First-principles data

Al3 Re1 Tm2 (space group #194) by r2SCAN (remark: 4f moments left out) → net magnetic moment 0.00 μB per formula unit